Simulation summary

crystal; symmetry; theory; Fermi-level spin polarization in percent (4f moments excluded)
Ho3FeB7; Cmcm; r2SCAN; -8